Task: estimate the r2SCAN meta-GGA result for orthorhombic Y2PdSe (space group No. 63).
Answer: elastic constant (C44) 42.0 GPa, elastic constant (C55) 63.0 GPa and elastic constant (C66) 26.6 GPa

Q: What does r2SCAN with HSE06 band edges give for substitutional Li on the Zn site in monoclinic sodium zinc orthophosphate (space group No. 14) (optimal growth conditions for forming the defect) (remark: further charges may be stable)?
A: The formation energy with Fermi level in mid gap is 0.33 eV.

Task: estimate the r2SCAN meta-GGA result for tetragonal Sc3Ge (space group No. 86).
Answer: mean Bader charge (Sc) 0.86 e and mean Bader charge (Ge) -2.58 e

Q: What does r2SCAN meta-GGA give for Hg substituting for Al (site 4 of 4) in GaAl7As8 (space group Amm2) (1 in 21)?
A: The lattice constant a is 4.016 Å, the lattice constant b is 16.05 Å, the lattice constant c is 11.44 Å, the mean distance from the doped site to its 4 nearest neighbours is 2.613 Å and the change in volume per atom is 0.800 %.

Task: estimate the r2SCAN shifted to the HSE06 gap result for weberite cadmium pyroantimonate.
Answer: refractive index at long wavelengths 1.97, electronic permittivity 3.88, refractive index at 589 nm 2.02, birefringence at long wavelengths 0.021, birefringence at 589 nm 0.025 and onset of direct absorption at 1 per μm 3.63 eV

Task: estimate the r2SCAN meta-GGA result for monoclinic AlTa(PO4)2(SO4) (space group No. 9).
Answer: largest Pockels coefficient 2.80 pm/V, largest n3r 13.7 pm/V and largest n3r over the permittivity along the field 1.58 pm/V

Task: estimate the r2SCAN+rVV10 result for CoC4N2H4Cl2 (space group Cmmm).
Answer: largest spin moment within a sphere 2.55 μB

Q: What does HISS give for a (100) slab of TiMo2Al2 (thickness ≈ 10 Å, indices referred to the ordered cell, Pt substituted for the outermost Al)?
A: The work function is 4.3 eV.

Task: estimate the r2SCAN meta-GGA result for orthorhombic La3CuAl4 (space group No. 59).
Answer: nearest neighbours (Cu–Al) 2.55 Å and nearest neighbours (La–Cu) 2.94 Å

Task: estimate the r2SCAN meta-GGA result for tetragonal BaIn3Al (space group No. 107).
Answer: electrons per atom (filled shells, Ba 5p) 6.0, band centre from the Fermi level (filled shells, Ba 5p) -14.15 eV, electrons per atom (filled shells, In 5s) 1.1, band centre from the Fermi level (filled shells, In 5s) -5.70 eV, electrons per atom (filled shells, In 5p) 2.2 and band centre from the Fermi level (filled shells, In 5p) -2.91 eV

Task: estimate the r2SCAN meta-GGA result for orthorhombic La5Rh2Ag2 (space group No. 64).
Answer: states at the Fermi level per eV per atom of its element (La 5d) 1.30, states at the Fermi level per eV per atom of its element (La 4f) 0.12, states at the Fermi level per eV per atom of its element (Rh 4d) 0.25 and states at the Fermi level per eV per atom of its element (Ag 4d) 0.066

Q: What does r2SCAN meta-GGA give for tetragonal CaNiIn5 (space group No. 123)?
A: The resistivity times mean free path along worst axis is 18.1 ×10⁻¹⁶ Ω m².

Q: What does r2SCAN meta-GGA give for triclinic ZnAl2Se3S (space group No. 1) (temp. 600 K)?
A: The frequency below which heat is carried in 100 nm grains (50%) is 52 cm-1 and the frequency below which heat is carried in 100 nm grains (90%) is 99 cm-1.

Task: estimate the r2SCAN meta-GGA result for tetragonal HfMn2B2 (space group No. 139).
Answer: elastic constant (C11) 300 GPa, elastic constant (C12) 108 GPa, elastic constant (C13) 103 GPa, elastic constant (C33) 430 GPa, elastic constant (C44) 163 GPa and elastic constant (C66) 149 GPa

Task: estimate the SevenNet-0+D3(BJ) (machine-learned potential) result for monoclinic In2Ga2Se3Te (space group No. 8) (remark: without LO-TO splitting).
Answer: highest zone-center phonon frequency 254 cm-1

Task: estimate the r2SCAN+rVV10 with HSE06 band edges result for the Ta (110)–AlN (11−20) interface.
Answer: electron barrier 2.45 eV